Compound & Symmetry & Case & Method & Remark & Result \\
\hline
LaMgCo$_2$Ge$_2$ & P4mm, #99 & - & DFT (r2SCAN) & - & volume 19 Å³ per atom \\
HfNi$_2$Al$_5$ & I4/mmm, #139 & - & DFT (r2SCAN) & - & shear modulus 94.8 GPa; Young's modulus 230 GPa; Poisson ratio 0.22; density 6.26 g/cm³; hydrostatic bulk modulus 135 GPa; universal anisotropy index 0.10 \\
Ca$_2$Ni$_4$Sn$_3$Ge & P-4m2, #115 & - & DFT (r2SCAN) & - & unscreened plasma energy of free electrons 4.76 eV; least unscreened plasma energy over polarisations 3.45 eV; lowest plasmon 14.30 eV; plasmonic quality −ε1/ε2 at 633 nm 0.71; sunlight absorbed by an opaque piece 36 %; daylight through a 10 nm film 43 % \\
ScAg$_6$Si$_2$ & P4/mmm, #123 & - & DFT (r2SCAN) & - & width of hyperbolic range 0.00 eV; mean interband ε2 from 800 to 2500 nm 39 \\
Sr$_6$Se$_5$S & C2/m, #12 & - & r²SCAN+rVV10 & - & mean electron mass 0.40 electron masses \\
BaC$_2$O$_2$N$_2$ & R-3c, #167 & - & DFT (r2SCAN) & - & mean Bader basin volume (Ba) 25.4 Å³; mean Bader basin volume (C) 4.5 Å³; mean Bader basin volume (O) 15.3 Å³; mean Bader basin volume (N) 16.1 Å³ \\
PrMoO4Cl & P21/c & - & DFT (r2SCAN) & - & electrons per atom (filled shells, Cl 3p) 5.5; band centre from the valence band top (filled shells, Cl 3p) -1.28 eV \\
KGa$_3$Cl$_8$ & C2/m, #12 & - & r²SCAN+rVV10 & - & hole mass (along b) 3.3 m_e; hole mass (at 17° from the normal to the bc plane) 8.3 m_e; hole mass (at 17° from c) 28 m_e \\
Pd$_2$PtBi$_2$ & R-3m, #166 & - & DFT (r2SCAN) & - & mean Bader charge (Pd) -0.30 e; mean Bader charge (Pt) -0.70 e; mean Bader charge (Bi) 0.65 e \\
Sc4FeIr3 & I4/mmm & - & DFT (r2SCAN) & metallic, and in good metals electrons carry most of the heat & bulk over shear modulus 2.11; longitudinal sound speed 4.98 km/s; transverse sound speed 2.68 km/s; mean sound speed 3.00 km/s; Debye temperature 350 K; minimum lattice thermal conductivity 0.88 W/(m K) \\
Ca$_2$SnVO$_6$ & P2$_1$/c, #14 & - & r²SCAN+U & - & elastic constant (C46) 5.1 GPa \\
Mg$_2$MoO$_4$(SeO$_3$) & P2$_1$, #4 & - & DFT (r2SCAN) & - & hole mass (at 20° from the normal to the ab plane) 1.5 m_e; hole mass (along b) 3.9 m_e; hole mass (at 20° from a) 4.5 m_e \\
Li2CrVO4 & C2/m & - & r²SCAN+U & - & mean phonon frequency (Li) 335 cm-1; mean phonon frequency (Cr) 316 cm-1; mean phonon frequency (V) 300 cm-1; mean phonon frequency (O) 451 cm-1 \\
monoclinic ZrO$_2$ & - & tantalum–carbon complex (Ta$_{\mathrm{Zr}}$–C$_{\mathrm{O}}$) & hybrid DFT (HSE06) & - & binding energy (positive if they attract) (C_O(-2) + Ta_Zr(+1) → C_O–Ta_Zr(-1)) 1.05 eV \\
InGaZnO4 & - & Mg migration by the interstitial mechanism, ordered crystalline, charge +2 & DFT (r2SCAN) & this method missed its lab check & migration barrier (along [0 1 0]) 1.02 eV \\
HfZrRh & Cmcm, #63 & - & DFT (r2SCAN) & - & interband ε2 (3 eV) 17; interband ε2 (5 eV) 9.4 \\
TiGe2O6 & P-31m & on the lattice of ZrGe2O6 & WC & - & calculated band gap 1.9 eV \\
β-CrPO$_4$ & Cmcm, #63 & neutral missing chromium atom, Cr-rich conditions & r²SCAN+U & - & change of net moment 4 μB \\
Ta2TiGe3C6 & P3m1 & - & DFT (r2SCAN) & - & elastic constant C33 348.7 GPa; elastic constant C44 57.26 GPa; Poisson's ratio (Hill average) 0.293; longitudinal speed of sound in a polycrystal 6.380 km/s; transverse speed of sound in a polycrystal 3.451 km/s; elastic Debye temperature 488.4 K \\
CaNi2O4 & Pbcm & - & r²SCAN+U & - & magnetisation 0.33 T \\
SiGeS4 & P21 & - & SCAN+rVV10 & - & energy of formation -0.6 eV per atom \\
BaRhAs$_2$ & R-3m, #166 & - & hybrid DFT (HSE06) & - & energy of formation -0.9 eV per atom \\
K5Pr4Si4O16F & I-4 & - & DFT (r2SCAN) & - & refractive indices for light polarised (across c) 1.755; refractive indices for light polarised (along c) 1.760 \\
La$_6$HfO$_{12}$ & R-3, #148 & - & DFT (r2SCAN) & - & net moment 0.1 μB per atom \\
KLiPO$_3$F·H$_2$O & P2$_1$/c, #14 & - & DFT (r2SCAN) & - & quadrupole coupling size (Li) 0.070 MHz; highest NQR line (Li) 0.037 MHz; field gradient Vzz (P) 8.58 ×10²¹ V/m²; field gradient's asymmetry (P) 0.10; field gradient Vzz (F) 16.4 ×10²¹ V/m²; field gradient's asymmetry (F) 0.04 \\
PtHg$_2$ & P4/mmm, #123 & - & DFT (r2SCAN) & - & states at the Fermi level 0.30 per eV per atom \\
Ti$_4$NbBi$_4$ & I4/m, #87 & - & DFT (r2SCAN) & - & states at the Fermi level per eV per atom of its element (Ti 3d) 1.14; states at the Fermi level per eV per atom of its element (Nb 4d) 0.47; states at the Fermi level per eV per atom of its element (Bi 6s) 0.010; states at the Fermi level per eV per atom of its element (Bi 6p) 0.16 \\
CaCo$_2$SiP & I4mm, #107 & - & DFT (r2SCAN) & - & mean Bader charge (Ca) 1.37 e; mean Bader charge (Co) -0.26 e; mean Bader charge (Si) 0.06 e; mean Bader charge (P) -0.91 e \\
MgNiPtZn & I-4m2, #119 & - & DFT (r2SCAN) & - & shear modulus 54.3 GPa; Young's modulus 145 GPa; Poisson ratio 0.34; density 10.4 g/cm³; hydrostatic bulk modulus 147 GPa; universal anisotropy index 2.7 \\
BaYCuO3 & P63/mmc & - & DFT (r2SCAN) & - & net moment 0.0 μB per atom \\
La2GaN3 & C2/c & - & r²SCAN+D3(BJ)-ATM+SOC & - & volume 15 Å³ per atom \\
Ti4TaAl5 & P2/m & (110) surface, 7.7 Å film & hybrid DFT (HSE06) & doubtful: it includes the strain energy of another functional's geometry & surface energy 2.2 J/m² \\